Calculated properties

compound  symmetry  case  theory  remark  result
Cu2ZnGeTeS3  Cm  (20-1) surface, ending in Cu2TeS over Ge, from the bulk band edges  hybrid DFT (HSE06)  -  surface IP 5.82 eV
film of InBi(001) on ZnSe(100)  -  -  r2SCAN+rVV10  this method failed a lab check: work of separation  work of separation 0.29 J/m²